Simulation summary

Calculations on Ag3 Ge1 Mg4 in R-3m, #166 with r²SCAN (remark: metallic, and in good metals electrons carry most of the heat) yield a bulk modulus divided by modulus of rigidity of 2.86, a speed of sound (longitudinal) of 4.18 km/s, a shear-wave speed cs of 2.04 km/s, a mean sound velocity vm of 2.29 km/s, a θ_Debye of 259 K and a κph,min of 0.66 W/mK. With r²SCAN, we obtain for Hg1 Na1 in Cmcm, #63 (remark: metallic, and in good metals electrons carry most of the heat) a bulk modulus divided by modulus of rigidity of 2.61, a speed of sound (longitudinal) of 2.08 km/s, a shear-wave speed cs of 1.05 km/s, a mean sound velocity vm of 1.17 km/s, a θ_Debye of 119 K and a κph,min of 0.27 W/mK.